Calculated properties

formula  symmetry  system  method  E_vac − E_VBM [eV]
Sn2H3CPO3Cl2 (01-1)  P-1, No. 2  outermost layer SnH, subsurface Cl, from the bulk band edges  r2SCAN+rVV10  6.03